{"formula": "tetragonal BeCdGe2P4", "sg": "I-4", "case": "n-type carriers", "xc": "r2SCAN + SOC", "peak relaxation-time-normalized power factor at 300 K [×10¹⁰ W/(m K² s)]": 13, "peak relaxation-time-normalized power factor at 600 K [×10¹⁰ W/(m K² s)]": 54, "peak relaxation-time-normalized power factor at 900 K [×10¹⁰ W/(m K² s)]": 95}
{"formula": "orthorhombic TiP2S6", "sg": "Fdd2", "case": "hole transport", "xc": "HSE06 + SOC", "peak relaxation-time-normalized power factor at 300 K [×10¹⁰ W/(m K² s)]": 14, "peak relaxation-time-normalized power factor at 600 K [×10¹⁰ W/(m K² s)]": 20, "peak relaxation-time-normalized power factor at 900 K [×10¹⁰ W/(m K² s)]": 22}
{"formula": "hexagonal GeSb2Te4", "case": "hole transport", "xc": "HSE06 + SOC", "peak relaxation-time-normalized power factor at 300 K [×10¹⁰ W/(m K² s)]": 16, "peak relaxation-time-normalized power factor at 600 K [×10¹⁰ W/(m K² s)]": 39}
{"formula": "monoclinic Ca3Si2P4", "sg": "P21/c", "case": "n-type carriers", "xc": "HSE06 + SOC", "peak relaxation-time-normalized power factor at 300 K [×10¹⁰ W/(m K² s)]": 12, "peak relaxation-time-normalized power factor at 600 K [×10¹⁰ W/(m K² s)]": 28, "peak relaxation-time-normalized power factor at 900 K [×10¹⁰ W/(m K² s)]": 45}
{"formula": "alpha-GeSe", "case": "n-type carriers", "xc": "r2SCAN + SOC", "remark": "The undoped crystal's own electrons and holes change the coefficient by 10 μV/K or more up to 10¹⁸ per cm³ at 900 K, and the second set's often at heavier doping and lower temperature too. Those values hang on the gap, and on giving electrons and holes the same relaxation time. r2SCAN usually makes a gap too narrow. HSE06 gives these bands a gap of 1.34 eV", "peak relaxation-time-normalized power factor at 300 K [×10¹⁰ W/(m K² s)]": 25, "peak relaxation-time-normalized power factor at 600 K [×10¹⁰ W/(m K² s)]": 63, "peak relaxation-time-normalized power factor at 900 K [×10¹⁰ W/(m K² s)]": 100}
{"formula": "monoclinic Mg3WO6", "sg": "P21/c", "case": "hole transport", "xc": "r2SCAN + SOC", "peak relaxation-time-normalized power factor at 300 K [×10¹⁰ W/(m K² s)]": 15, "peak relaxation-time-normalized power factor at 600 K [×10¹⁰ W/(m K² s)]": 25, "peak relaxation-time-normalized power factor at 900 K [×10¹⁰ W/(m K² s)]": 28}
{"formula": "K3BaCu7S6", "sg": "C2/m", "case": "holes", "xc": "HSE06 + SOC", "peak relaxation-time-normalized power factor at 300 K [×10¹⁰ W/(m K² s)]": 9.9, "peak relaxation-time-normalized power factor at 600 K [×10¹⁰ W/(m K² s)]": 22, "peak relaxation-time-normalized power factor at 900 K [×10¹⁰ W/(m K² s)]": 31}
{"formula": "rhombohedral KZn2(BO3)Cl2", "sg": "R32", "case": "n-type carriers", "xc": "r2SCAN + SOC", "peak relaxation-time-normalized power factor at 300 K [×10¹⁰ W/(m K² s)]": 2.9, "peak relaxation-time-normalized power factor at 600 K [×10¹⁰ W/(m K² s)]": 8.0, "peak relaxation-time-normalized power factor at 900 K [×10¹⁰ W/(m K² s)]": 14}
{"formula": "monoclinic BaAs2", "sg": "Pc", "case": "n-type carriers", "xc": "HSE06 + SOC", "peak relaxation-time-normalized power factor at 300 K [×10¹⁰ W/(m K² s)]": 5.9, "peak relaxation-time-normalized power factor at 600 K [×10¹⁰ W/(m K² s)]": 15, "peak relaxation-time-normalized power factor at 900 K [×10¹⁰ W/(m K² s)]": 22}
{"formula": "BaCu2SiS4", "sg": "I222", "case": "electrons", "xc": "HSE06 + SOC", "largest ratio of power factor to scattering time at 300 K with a thermopower of at least 100 μV/K in magnitude [×10¹⁰ W/(m K² s)]": 2.8, "largest ratio of power factor to scattering time at 600 K with a thermopower of at least 100 μV/K in magnitude [×10¹⁰ W/(m K² s)]": 9.3, "largest ratio of power factor to scattering time at 900 K with a thermopower of at least 100 μV/K in magnitude [×10¹⁰ W/(m K² s)]": 21}
{"formula": "monoclinic Sr5CaO6", "sg": "C2/m", "case": "hole transport", "xc": "HSE06 + SOC", "peak relaxation-time-normalized power factor at 300 K [×10¹⁰ W/(m K² s)]": 39, "peak relaxation-time-normalized power factor at 600 K [×10¹⁰ W/(m K² s)]": 74, "peak relaxation-time-normalized power factor at 900 K [×10¹⁰ W/(m K² s)]": 85}
{"formula": "rhombohedral ZnSnAs2", "sg": "R3m", "case": "n-type carriers", "xc": "r2SCAN + SOC", "remark": "The undoped crystal's own electrons and holes change the coefficient by 10 μV/K or more up to 10¹⁹ per cm³ at 300 K, up to 10²⁰ at 600 K and up to 10²⁰ at 900 K, and the second set's often at heavier doping and lower temperature too. Those values hang on the gap, and on giving electrons and holes the same relaxation time. r2SCAN usually makes a gap too narrow. HSE06 gives these bands a gap of 0.04 eV", "peak relaxation-time-normalized power factor at 300 K [×10¹⁰ W/(m K² s)]": 13, "peak relaxation-time-normalized power factor at 600 K [×10¹⁰ W/(m K² s)]": 33, "peak relaxation-time-normalized power factor at 900 K [×10¹⁰ W/(m K² s)]": 57}